Calculated properties

* calcium molybdenum nitride (Ca₃MoN₄) (No. 31): r2SCAN shifted to the HSE06 gap refractive index at 589 nm (along a) 2.43, refractive index at 589 nm (along b) 2.42, refractive index at 589 nm (along c) 2.38
* tantalum ruthenium germanide (Ta₂Ru₃Ge₂) (No. 160): r2SCAN shifted to the HSE06 gap refractive index at 589 nm (across c) 6.57, refractive index at 589 nm (along c) 6.23
* C21H14F2O2 (P-1): r2SCAN+rVV10 shifted to the HSE06 gap refractive index at 589 nm (at 47° from c) 1.65, refractive index at 589 nm (at 51° from a) 1.88, refractive index at 589 nm (at 43° from c) 2.33
* MnSr₃Si₂O₈ (No. 164): r2SCAN+U shifted to the HSE06 gap refractive index at 589 nm (across c) 1.76, refractive index at 589 nm (along c) 1.80
* CdAc₂N₂Br₂ (No. 12): r2SCAN+rVV10 shifted to the HSE06 gap refractive index at 589 nm (at 53° from a) 2.29, refractive index at 589 nm (at 21° from c) 2.32, refractive index at 589 nm (along b) 2.36
* Bi₂PbTe₂Se₂ (No. 166): r2SCAN+rVV10 shifted to the HSE06 gap refractive index at 589 nm (across c) 6.69, refractive index at 589 nm (along c) 5.62
* Sr₃Br₅Cl (No. 10): r2SCAN+rVV10 shifted to the HSE06 gap refractive index at 589 nm (at 34° from a) 1.71, refractive index at 589 nm (at 33° from c) 1.72, refractive index at 589 nm (along b) 1.74
* calcioaravaipaite (AlPbCa₂F₉): r2SCAN+rVV10 shifted to the HSE06 gap refractive index at 589 nm (at 45° from b) 1.56, refractive index at 589 nm (at 46° from a) 1.57, refractive index at 589 nm (at 8° from c) 1.58